Crystal  Space group  Theory  Remark  Result
ZnSc2Zr  P4/mmm  GGA-PBEsol  -  volume of the conventional unit cell (4 atoms) 81.18 Å³
CaGe<sub>3</sub>S<sub>4</sub>  Pm  r2SCAN+rVV10  doubtful: this method may have relaxed the cell to another structure than the given one  volume of the conventional unit cell 165.6 Å³; number of formula units Z 1; volume per atom 20.70 Å³
YIrB (yttrium iridium boride)  P4<sub>2</sub>/mmc  GGA-PBE  -  volume of the conventional unit cell (6 atoms) 105.2 Å³
Ca<sub>2</sub>ScTaO<sub>6</sub> (calcium scandium tantalum oxide)  Fm-3m  LDA  -  volume of the conventional unit cell 498.6 Å³; number of formula units Z 4
Y<sub>3</sub>U<sub>2</sub>O<sub>10</sub> (yttrium uranium oxide)  C2/m  r²SCAN  -  volume of the conventional unit cell 377.1 Å³; number of atoms in the cell 30
Ta4TiC5  R-3m  GGA-PBEsol  -  volume of the conventional unit cell (hexagonal axes, Z = 3) 322.5 Å³; volume per atom 10.75 Å³
GeS<sub>4</sub>Sc<sub>2</sub>  R-3m  HSE06+D3(BJ)  -  volume of the conventional unit cell (hexagonal axes, 21 atoms) 449.9 Å³
Cs<sub>2</sub>AgNbTe<sub>4</sub> (cesium silver niobium telluride)  Fddd  r2SCAN+rVV10  -  volume of the conventional unit cell (64 atoms) 2568 Å³